First-principles data

HSE06 run on RbPaWO6 [Imma] finished: computed minimum vertical gap between the valence and conduction bands = 3.37 eV, computed SOC-corrected band gap = 3.11 eV, computed smallest same-k valence-to-conduction gap with SOC = 3.11 eV
r2SCAN+rVV10 run on non-crystalline 60.3SnO2·14.1Ga2O3·14.1In2O3·11.5WO3 (remark: a learned potential made the glass) finished: harmonic cV at 500 K = 0.446 J/(g K), harmonic cV at 600 K = 0.461 J/(g K)
r2SCAN+U run on Ca2Fe2O5 [Pnma] finished: largest sphere-integrated spin magnetisation = 3.89 μB, mean spin-splitting energy over the uppermost 1 eV of the occupied bands = 0.007 eV, average spin splitting within 1 eV above the conduction band minimum = 0.009 eV, E(best non-AM order) − E(best AM order) = 44 meV per magnetic atom [measured: ordered moment 4.5 μB (for Fe, 4.2 K)]
r2SCAN+U+rVV10 run on trigonal MnNpI6 [P-31m] finished: atomic volume = 40.6 Å³/atom
r²SCAN run on (001) orthorhombic BaTa2O6 surface [Pmma], terminated by a half-occupied layer of O, with O beneath finished: specific surface energy = 0.95 J/m²
r²SCAN run on monoclinic PbPuV2O8 [C2/m] finished: me* = 41.00 m0
r2SCAN+rVV10 with HSE06 band edges run on Zr5Te4(110)/KH(100) contact (remark: this method failed a lab check: a barrier's change between two metals on one substrate) finished: n-type SBH = 1.36 eV, p-type SBH = 3.14 eV
r2SCAN with HSE06 band edges run on orthorhombic ZnAlON [Pmc2_1], In-on-Zn substitution finished: E(+/0) - E_VBM = 3.40 eV, E_CBM - E(+/0) = 0.05 eV